First-principles data

| formula | space group | theory | result |
|---|---|---|---|
| Li2PtC2 | P-3m1 | PBE | conventional cell volume (Z = 1) 68.11 Å³ |
| Cd16Zn16OTe31 | Cmm2, no. 35 | r²SCAN | conventional cell volume 3972 Å³; number of atoms in the cell 128; volume per atom 31.03 Å³ |
| holmia | C2/m, no. 12 | r²SCAN | volume of the conventional unit cell 402.3 Å³; number of atoms in the cell 30 |
| HfGe2F8 | C2/m, no. 12 | r²SCAN+rVV10 | conventional cell volume (22 atoms) 329.3 Å³; volume per atom 14.97 Å³ |
| t-hafnium dioxide | - | PBEsol | unit cell volume 65.54 Å³; number of atoms in the cell 6; volume per atom 10.92 Å³ |
| Pb15Zr16O45(TeO3) | P1, no. 1 | r²SCAN | unit-cell volume (Z = 1) 1164 Å³ |
| RbCuCrF6 | C2, no. 5 | r²SCAN+U | cell volume V (36 atoms) 538.9 Å³; volume per atom 14.97 Å³ |
| A15 niobium stannide | - | PBEsol | unit cell volume 145.4 Å³; number of atoms in the cell 8 |